First-principles data

Compound	Symmetry	Theory	Result
RuKO₃	Pn-3	r2SCAN meta-GGA	volume of the conventional unit cell (60 atoms) 844.8 Å³; volume per atom 14.08 Å³
C₂₄H₁₀F₂₄N₁₀Rh₂	P-1	rVV10	conventional cell volume 842.5 Å³; number of atoms in the cell 70
GaZnCr₄C₂	P-6m2	r2SCAN meta-GGA	cell volume 95.60 Å³; number of atoms in the cell 8
InAlI4	P21/m	r²SCAN+rVV10	unit cell volume 985.4 Å³; number of formula units Z 4; volume per atom 41.06 Å³